First-principles data

crystal; space group; system; experiment; theory; remark; result
chalcopyrite ZnSiP2; I-42d; -; formation enthalpy = -123.9 kJ/mol, or -0.321 eV/atom; DFT-LDA; doubtful: it includes the strain energy of another functional's geometry; formation energy -0.32 eV per atom
triclinic Ba3SrMo4O16; P1; conduction electrons; -; HSE06 + SOC; -; "Seebeck coefficient at 300 K (doping 1e+18 per cm³) -643 μV/K; Seebeck coefficient at 300 K (doping 1e+19 per cm³) -445 μV/K; Seebeck coefficient at 300 K (doping 1e+20 per cm³) -249 μV/K"